When AlBiO₃ (space group P3̄m1) is calculated with DFT (PBEsol), the unit cell volume is 124.2 Å³ and the number of atoms in the cell is 10.
When O (space group Cmme) is calculated with HSE06+D3, the unit cell volume is 101.7 Å³, the number of atoms in the cell is 8 and the volume per atom is 12.71 Å³.
We ran r2SCAN meta-GGA on W₇N (space group Amm2) and found that its unit cell volume is 232.2 Å³ and its number of formula units Z is 2.
We ran DFT (PBEsol) on NaAuPb (space group Fmmm) and found that its unit cell volume (24 atoms) is 577.2 Å³.
When Fe₃Co₄Sn (space group P4/mmm) is calculated with r2SCAN meta-GGA, the unit cell volume (8 atoms) is 99.04 Å³ and the volume per atom is 12.38 Å³.
When VSi (space group Cmmm) is calculated with DFT (PBEsol), the unit cell volume is 50.45 Å³, the number of formula units Z is 2 and the volume per atom is 12.61 Å³.
We ran HSE06 hybrid DFT on Li₂MoO₄ (space group Fd3̄m) and found that its unit cell volume (56 atoms) is 599.8 Å³ and its volume per atom is 10.71 Å³.
When chalcopyrite AgAlTe₂ is calculated with vdW-DF3-opt2, the unit cell volume is 489.1 Å³, the number of formula units Z is 4 and the volume per atom is 30.57 Å³.
We ran rev-vdW-DF2 on Sn₂SeBr₂ (space group R3̄m) and found that its unit cell volume (hexagonal axes, 15 atoms) is 469.9 Å³.
We ran DFT-LDA on Ge3Sn6C (space group R3m) and found that its unit cell volume (hexagonal axes, Z = 3) is 776.0 Å³ and its volume per atom is 25.87 Å³.
When IrRu₈ (space group C2/m) is calculated with PET-OMat-S (machine-learned potential), the unit cell volume is 249.9 Å³ and the number of atoms in the cell is 18.
We ran r²SCAN+rVV10 on Tl₄TeSe₂ (space group Cmcm) and found that its unit cell volume (28 atoms) is 909.7 Å³.